DFT results

PET-OMat-S (machine-learned potential) run on Sc3YN2 (P63/mmc) finished: volume of the unit cell (12 atoms) = 203.3 Å³